DFT results

* rhombohedral boron carbide (R-3m, No. 166): MACE-MPA-0 (machine-learned potential) volume of the conventional unit cell (hexagonal axes, Z = 9) 334.0 Å³
* rhombohedral Ir3Fe2 (R-3m, No. 166): r²SCAN unit cell volume (hexagonal axes) 202.7 Å³, number of atoms in the cell 15
* Ba2TiSnO6 (Fm-3m): MACE-MPA-0 (machine-learned potential) unit cell volume 550.7 Å³, number of atoms in the cell 40
* orthorhombic lithium gallium telluride (Pna2_1, No. 33): HSE unit cell volume (16 atoms) 482.9 Å³
* MnP-type cobalt monophosphide: revTPSS cell volume V (Z = 4) 88.08 Å³
* monoclinic HfAg2F7 (C2/c, No. 15): r²SCAN cell volume V (40 atoms) 476.4 Å³
* monoclinic NiZr3Ge3 (C2/m, No. 12): r²SCAN unit-cell volume (28 atoms) 487.5 Å³
* orthorhombic Ir3Rh (Cmmm, No. 65): PET-MAD-S 1.6 (machine-learned potential) cell volume (8 atoms) 113.1 Å³